Crystal; Symmetry; Theory; Result
3R-ZrCl2; R3m, no. 160; r2SCAN+D4; "cell volume (hexagonal axes) 196.7 Å³; number of atoms in the cell 9"
GaS; Cm; DFT-LDA; volume of the conventional unit cell (Z = 4) 165.8 Å³
AuAlS2; P3m1, no. 156; r2SCAN meta-GGA; "cell volume V 72.64 Å³; number of formula units Z 1"
KYS2; P-3m1, no. 164; HSE06 hybrid DFT; volume of the conventional unit cell (4 atoms) 104.9 Å³
wurtzite-derived orthorhombic ZnSnN2; Pna2_1, no. 33; PET-OMat-S (machine-learned potential); "unit-cell volume 223.1 Å³; number of formula units Z 4"
Mo3WO12; Cm, no. 8; r2SCAN+rVV10; "cell volume V 392.9 Å³; number of atoms in the cell 32; volume per atom 12.28 Å³"
Y2Rh5AlB2; P4/mbm, no. 127; r2SCAN meta-GGA; cell volume V (Z = 2) 282.4 Å³
Ru2AlSi2; P-3m1, no. 164; r2SCAN meta-GGA; "volume of the conventional unit cell 71.45 Å³; number of atoms in the cell 5"
Rb3Mn6As5; P4mm; r2SCAN+rVV10; cell volume (Z = 1) 331.2 Å³
CuAlSe2; P4_2/m, no. 84; DFT-LDA; cell volume (Z = 2) 186.8 Å³
IrCo2NiSi4; Pmmm; DFT (PBEsol); "volume of the unit cell 90.56 Å³; number of formula units Z 1"
SrGa2; P6/mmm, no. 191; RPBE; "unit-cell volume 82.58 Å³; number of formula units Z 1"